First-principles data

According to r2SCAN meta-GGA, AlGaY (space group C2/m) has a field gradient Vzz (Y) of -1.16 ×10²¹ V/m², a field gradient's asymmetry (Y) of 0.27, a field gradient Vzz (Ga) of 5.79 ×10²¹ V/m², a field gradient's asymmetry (Ga) of 0.10, a quadrupole coupling size (Ga) of 23.9 MHz and a highest NQR line (Ga) of 12.0 MHz. According to r2SCAN meta-GGA, chalcopyrite SnMgP2 has a lowest optical phonon at the zone centre (negative if imaginary) of 90.46 cm⁻¹, a mean lattice thermal conductivity at 300 K of 18.96 W/(m K), a lattice thermal conductivity across the c axis at 300 K of 18.00 W/(m K), a lattice thermal conductivity along the c axis at 300 K of 20.89 W/(m K) and a mean lattice thermal conductivity at 300 K with a single isotope of each element of 20.06 W/(m K). At the HSE06 hybrid DFT level, the (1-10) surface of C8H18Cu3N12O6S2 (space group P-1) (ending in H (out of HN) over half a plane of H, N (out of HN) and H, from the bulk band edges) shows a surface electron affinity of 3.33 eV. Experiment gives LiB3O5 (Pna21) a band gap of 7.75 eV (298 K, direct). According to DD-r2SCANH, LBO (LiB3O5) (space group Pna21) (on the r2SCAN structure) has a theoretical band gap of 10.78 eV. At the r2SCAN+rVV10 level, BN (space group P-6m2) shows a mean electron mass of 0.73 electron masses. At the r2SCAN meta-GGA level, CuRaLiF6 (space group P312) shows a mean Bader basin volume (Li) of 3.0 Å³, a mean Bader basin volume (Ra) of 29.9 Å³, a mean Bader basin volume (Cu) of 7.1 Å³ and a mean Bader basin volume (F) of 15.5 Å³. At the r2SCAN meta-GGA level, AlInZn3O6 (space group R3m) shows a refractive indices for light polarised (across c) of 1.972 and a refractive indices for light polarised (along c) of 1.950. According to r2SCAN+rVV10, amorphous Si28.1Y10.4O40.6N20.9 (remark: a learned potential made the glass) has a density of 3.503 g/cm³, a Young's modulus of 135.236 GPa, a mean coordination of the cations of 4.656, a mean bond length of 1.926 Å and a formation energy of -2.513 eV/atom.